Ca₂BiSbO₆ in R3 by r²SCAN → elastic constant C11 226 GPa, elastic constant C12 111 GPa, elastic constant C13 87.0 GPa, elastic constant C33 133 GPa, elastic constant C44 58.6 GPa, elastic constant C14 1.2 GPa
CuMg14NiO16 in P4/mmm by r²SCAN+U → elastic constant C11 305 GPa, elastic constant C12 96.6 GPa, elastic constant C13 107 GPa, elastic constant C33 300 GPa, elastic constant C44 145 GPa, elastic constant C66 144 GPa
KAs₂ in C2/m by r²SCAN+rVV10 → elastic constant C46 -1.7 GPa
C13H14Cl2SiZr in P-1 by r²SCAN+rVV10 → elastic constant C44 9.2 GPa, elastic constant C55 9.8 GPa, elastic constant C66 8.6 GPa, elastic constant C14 -0.5 GPa, elastic constant C15 0.7 GPa, elastic constant C16 1.9 GPa
NiAu₂(NH₃)₂(CN)₄ in C2/c by r²SCAN+rVV10 → elastic constant C11 87.4 GPa, elastic constant C12 24.1 GPa, elastic constant C13 46.0 GPa, elastic constant C22 24.9 GPa, elastic constant C23 12.5 GPa, elastic constant C33 69.6 GPa
LaOF in Pnma by r²SCAN → elastic constant C11 192 GPa, elastic constant C12 98.7 GPa, elastic constant C13 76.1 GPa, elastic constant C22 203 GPa, elastic constant C23 82.3 GPa, elastic constant C33 207 GPa
Nb₆VAu in Cmmm by r²SCAN → elastic constant C11 244 GPa, elastic constant C12 133 GPa, elastic constant C13 148 GPa, elastic constant C22 247 GPa, elastic constant C23 148 GPa, elastic constant C33 242 GPa
Fe₂Zn in Cmcm by r²SCAN → elastic constant C11 255 GPa, elastic constant C12 136 GPa, elastic constant C13 56.1 GPa, elastic constant C22 157 GPa, elastic constant C23 141 GPa, elastic constant C33 273 GPa